Calculated properties

At the r2SCAN+U fit to orders level, Cr2NCl3 in P21/m shows a magnon bandwidth W from a fit to the energies of magnetic configurations of 161 meV, a paramagnetic Curie temperature θp by total-energy mapping of magnetic orders of -496 K, a spin-wave velocity vsw from exchange constants fitted to different magnetic orders of 33.7 km s⁻¹ and a molecular-field Néel point (fit to ordered spin states) of 878 K.
According to r2SCAN+rVV10, Mn4SnTe5 in C2221 has a ΔHf of -0.44 eV per atom.